First-principles data

Zn3TeS2 in Cc by DFT-HSE06 => cell volume 544.1 Å³, number of formula units Z 4
hexagonal titanium chromium arsenide TiCrAs in P$\bar{6}$2m, hexagonal by DFT (LDA) => cell volume 119.2 Å³, number of formula units Z 3
cubic germanium telluride by DFT-r2SCAN => cell volume 212.8 Å³, number of atoms in the cell 8, volume per atom 26.60 Å³
orthorhombic HfSH$_2$ in Pmn2$_1$, orthorhombic by DFT-HSE06 => cell volume 87.28 Å³, number of formula units Z 2
orthorhombic intermetallic CuTi in Cmcm, orthorhombic by DFT-PBEsol => cell volume (8 atoms) 110.3 Å³
tetragonal intermetallic ZrCrIr$_6$ in P4/mmm, tetragonal by DFT-PBEsol => cell volume 115.1 Å³, number of formula units Z 1, volume per atom 14.39 Å³
monoclinic ordered Cs$_{1.5}$KNa$_{0.5}$As in C2/m, monoclinic by DFT-PBEsol => cell volume 726.5 Å³, number of atoms in the cell 16
triclinic SrZnNi(PO$_4$)$_2$ in P$\bar{1}$, triclinic by r2SCAN+U => cell volume (Z = 2) 306.3 Å³